First-principles data

HSE06 run on PtLaSbO₆ (No. 162) finished: configurational energy (P312 ordering taken as zero) = 53.53 meV/atom